Zn4SSeTe2 [Pm, monoclinic]
functional: AM05
cell volume: 200.4 Å³
number of formula units Z: 1

Ni3Pd3In2Sn4 [Imm2, orthorhombic]
functional: HSE06
cell volume (Z = 2): 449.2 Å³

CsPbIClBr [Pmmm]
functional: LDA
cell volume (Z = 1): 198.9 Å³

skutterudite EuRu4P12
functional: r2SCAN
cell volume (Z = 2): 525.3 Å³

FeReO4 [I41md, tetragonal]
functional: r2SCAN+U
cell volume: 258.2 Å³
number of formula units Z: 4
volume per atom: 10.76 Å³

RbCoF6 [R-3m, rhombohedral]
functional: HSEsol
cell volume (hexagonal axes): 366.6 Å³
number of atoms in the cell: 24

CuAu3In8 [P422, tetragonal]
functional: PBEsol
cell volume (12 atoms): 252.4 Å³

K3EuBi2S6 [C2/m, monoclinic]
functional: HSE06
cell volume (24 atoms): 652.2 Å³

β-Tl2TeO3
functional: r2SCAN+rVV10
cell volume: 472.1 Å³
number of atoms in the cell: 24

PtRh3 [Pm-3m]
functional: HSE06
cell volume (Z = 1): 55.57 Å³
volume per atom: 13.89 Å³

Ge2C3 [R-3m, rhombohedral]
functional: GFN1-xTB (tight binding)
cell volume (hexagonal axes, Z = 6): 343.5 Å³

CsBrF2 [R-3m, rhombohedral]
functional: PBEsol
cell volume (hexagonal axes, 12 atoms): 368.4 Å³

SrYO2I [I4mm, tetragonal]
functional: r2SCAN
cell volume (10 atoms): 227.4 Å³
volume per atom: 22.74 Å³

Y9ZnGa2 [Cmmm, orthorhombic]
functional: PBEsol
cell volume: 639.6 Å³
number of formula units Z: 2
volume per atom: 26.65 Å³

InBNAs [Amm2]
functional: r2SCAN+D3(BJ)
cell volume (8 atoms): 154.6 Å³

WCuAl10 [R-3, rhombohedral]
functional: EAM (force field)
cell volume (hexagonal axes, 36 atoms): 592.5 Å³
volume per atom: 16.46 Å³